We ran an index that was given by hand on Co5Ga6 (space group Immm, No. 71) (gap: HSE06) (remark: with an index that was given by hand) and found that its mask's difference in best focus between two pitches is 5.5 nm, its thickness for an optical density of 3 at 193 nm is 46 nm, its contrast of the mask's dense lines is 96.1 % and its film's refractive index n at 193 nm is 2.26.